First-principles data

Q: What does DFT-PBEsol give for PtAg3 intermetallic (space group Pmmm, no. 47)?
A: The formation energy is 0.0 eV/atom.

Task: estimate the DFT-PBEsol result for KTaO3 (space group Pm-3m) (-3.6% biaxial strain in the (001) plane) (remark: doubtful).
Answer: hole mass (harmonic mean over directions) 1.391 m_e

Q: What does DFT-PBEsol give for α-CuGaO2 (under biaxial strain of -1.2% in the (0001) plane)?
A: The lowest optical phonon at the zone centre (negative if imaginary) is 127.1 cm⁻¹, the mean lattice thermal conductivity at 300 K is 31.60 W/(m K) and the lattice thermal conductivity across the c axis at 300 K is 23.98 W/(m K).

Q: What does DFT-PBEsol give for the zirconium cadmium carbide Zr3CdC (space group Pm-3m, no. 221)?
A: The density is 7.14 g/cm³ and the states at Fermi level is 0.51 per eV per atom.